Calculated properties

We ran HSE06 on PdSe2F (space group C2221) (+1% uniaxial strain along [100]) and found that its density of states N(E) averaged over approximately E_F ± 0.2 eV is 0.333 states/eV per atom, its strain energy is 0.208 meV per atom and its uniaxial stress σ (positive in tension) is 0.368 GPa.
We ran PBEsol on Rb6PdGe2 (space group R-3m) and found that its ΔE_f is 0.03 eV per atom.
When Rb3Pu2HfS6 (space group C2/m) is calculated with r2SCAN+rVV10, the ΔE_f is -1.86 eV per atom.
We ran r2SCAN on Sn2PbSSeTe (space group I4mm) (remark: without LO-TO splitting) and found that its maximum zone-center phonon frequency (no LO-TO splitting) is 195 cm-1.